Simulation summary

| compound | space group | theory | adsorption energy of OH by HSE06+D4 [eV] |
|---|---|---|---|
| Ba₂VO₄ (001) surface | P2₁/c | the study of adsorption in HSE06+D4 (starting from r²SCAN's structures) | -1.27 |